{"compound": "In3Se3S", "space_group": "No. 166", "method": "HSE06", "volume of the conventional unit cell (hexagonal axes) [Å³]": 1123, "number of formula units Z": 6}
{"compound": "MnFe6", "space_group": "No. 12", "method": "MEAM (force field)", "volume of the conventional unit cell [Å³]": 166.1, "number of formula units Z": 2}
{"compound": "Ba3V2O8", "space_group": "R-3m", "method": "HSE06", "volume of the conventional unit cell (hexagonal axes) [Å³]": 620.7, "number of formula units Z": 3, "volume per atom [Å³]": 15.92}
{"compound": "BaFeCuAs2", "space_group": "No. 14", "method": "r2SCAN", "volume of the conventional unit cell [Å³]": 429.4, "number of atoms in the cell": 20}
{"compound": "AgCd2GaSe4", "space_group": "No. 8", "method": "PBEsol", "volume of the conventional unit cell (Z = 2) [Å³]": 420.8}
{"compound": "Hf3GeSi4O16", "space_group": "No. 1", "method": "r2SCAN", "volume of the conventional unit cell [Å³]": 411.2, "number of formula units Z": 1, "volume per atom [Å³]": 17.14}
{"compound": "MoSSe", "space_group": "P63mc", "method": "PBE+D3(BJ)", "volume of the conventional unit cell [Å³]": 110.5, "number of formula units Z": 2, "volume per atom [Å³]": 18.42}
{"compound": "NaLuPb", "space_group": "No. 194", "method": "r2SCAN", "volume of the conventional unit cell [Å³]": 155.1, "number of formula units Z": 2, "volume per atom [Å³]": 25.85}